| Compound | Symmetry | Method | Result |
|---|---|---|---|
| neptunium sesquicarbide | I-43d | r2SCAN | DOS(E_F) (with SOC) 0.47 per eV per atom |
| SrPd3Au2 | P6/mmm | r2SCAN | DOS(E_F) (with SOC) 0.50 per eV per atom |
| Sr4NiSb3O12 | Im-3m | r²SCAN+U | DOS(E_F) (with SOC) 0.11 per eV per atom |
| Ti5Pd5Pt2 | C2/m | r2SCAN | DOS(E_F) (with SOC) 0.76 per eV per atom |
| LaYBiTe | R3m | r²SCAN+rVV10 | DOS(E_F) (with SOC) 0.43 per eV per atom |
| SrMg3Ir2 | P6/mmm | r2SCAN | DOS(E_F) (with SOC) 0.50 per eV per atom |
| La10Sn3Bi3 | P-62m | r2SCAN | DOS(E_F) (with SOC) 0.58 per eV per atom |
| Sc4AgAu2Ga | R-3m | r2SCAN | DOS(E_F) (with SOC) 0.63 per eV per atom |
| SrPt2Au4 | I4/mmm | r2SCAN | DOS(E_F) (with SOC) 0.41 per eV per atom |
| Sc3PtSn3 | C2/m | r2SCAN | DOS(E_F) (with SOC) 0.54 per eV per atom |
| Ti2PtAl | Immm | r2SCAN | DOS(E_F) (with SOC) 0.64 per eV per atom; cohesive energy including spin-orbit coupling 5.28 eV atom⁻¹ |
| ScHfSb | I4/mmm | r2SCAN | DOS(E_F) (with SOC) 0.92 per eV per atom |
| NaLa2PtO6 | P21/c | r2SCAN | DOS(E_F) (with SOC) 0.31 per eV per atom; cohesive energy including spin-orbit coupling 5.52 eV atom⁻¹ |
| Ca4IrSn | C2/c | r2SCAN | DOS(E_F) (with SOC) 0.58 per eV per atom |
| ScRu4Sn6 | I-42m | r2SCAN | DOS(E_F) (with SOC) 0.66 per eV per atom |
| ScZrSb2 | I41/amd | r²SCAN+rVV10 | DOS(E_F) (with SOC) 0.48 per eV per atom |
| MgTiAu2 | Fm-3m | r2SCAN | DOS(E_F) (with SOC) 0.65 per eV per atom |
| SrAm2Se4 | I-42d | r²SCAN+rVV10 | DOS(E_F) (with SOC) 1.00 per eV per atom |
| La2IrAgGe4 | Amm2 | r2SCAN | DOS(E_F) (with SOC) 0.32 per eV per atom |
| La2RhIr3Si4 | P-4m2 | r2SCAN | DOS(E_F) (with SOC) 0.48 per eV per atom; cohesive energy including spin-orbit coupling 6.18 eV atom⁻¹ |
| Sr2IrP | P21/m | r²SCAN+rVV10 | DOS(E_F) (with SOC) 0.27 per eV per atom |
| GdIrSi | Pnma | r2SCAN | DOS(E_F) (with SOC) 0.34 per eV per atom |
| LiAg2NpCl8 | P2/m | r²SCAN+rVV10 | DOS(E_F) (with SOC) 0.29 per eV per atom |
| Hg2Ga2I7 | P1 | r²SCAN+rVV10 | DOS(E_F) (with SOC) 0.22 per eV per atom |
| CrPd9Au2 | P4/mmm | r2SCAN | DOS(E_F) (with SOC) 1.29 per eV per atom |
| CaPd2Sb | Pnma | r2SCAN | DOS(E_F) (with SOC) 0.29 per eV per atom |
| HfPtAl2 | Cmcm | r2SCAN | DOS(E_F) (with SOC) 0.31 per eV per atom; cohesive energy including spin-orbit coupling 5.50 eV atom⁻¹ |
| WFe3 | Immm | r2SCAN | DOS(E_F) (with SOC) 0.50 per eV per atom; cohesive energy including spin-orbit coupling 5.22 eV atom⁻¹ |
| Y4Pd6Pt7 | Im-3m | r2SCAN | DOS(E_F) (with SOC) 0.35 per eV per atom |
| La4GaBiN | Cmcm | r²SCAN+rVV10 | DOS(E_F) (with SOC) 0.69 per eV per atom |
| W2Co3Si | P63/mmc | r2SCAN | DOS(E_F) (with SOC) 0.93 per eV per atom; cohesive energy including spin-orbit coupling 5.78 eV atom⁻¹ |
| TaNb6W3 | P21/m | r2SCAN | DOS(E_F) (with SOC) 0.95 per eV per atom; cohesive energy including spin-orbit coupling 6.85 eV atom⁻¹ |